Simulation summary

a learned potential, harmonic, at constant volume, on a structure that the potential relaxed and DFT didn't run on CaPt3As (I4mm), element: Pt finished: harmonic vibrational heat capacity at T = 298 K using a machine-learning force field (MLFF) = 119.0 J/(mol K)
PET-OMAD-S (machine-learned potential) run on B2 TiRu, pressure: 9 GPa finished: αV/3 (300 K) = 6.791 ×10⁻⁶ K⁻¹, Grüneisen parameter at 300 K = 1.811, Cp at 300 K = 45.46 J/(mol K), S(298.15 K) = 50.40 J/(mol K)
PET-MAD, harmonic, at constant volume, on a structure that the potential relaxed and DFT didn't run on Nb4SnB2 (I4/mcm), element: Sn finished: harmonic vibrational heat capacity at T = 298 K using a machine-learning force field (MLFF) = 142.8 J/(mol K)
PBE run on bcc tungsten (W) finished: αV/3 (300 K) = 4.678 ×10⁻⁶ K⁻¹, Grüneisen parameter at 300 K = 1.731, Cp at 300 K = 24.25 J/(mol K), S(298.15 K) = 33.60 J/(mol K); vs expt.: linear thermal expansion coefficient 4.5 10⁻⁶/K (α, bcc), Grüneisen parameter 1.54 (293 K), heat capacity 24.6 J/(mol K) (bcc, 293 K), standard entropy 7.806 cal/(mol K) (298.15 K, low-temperature calorimetry)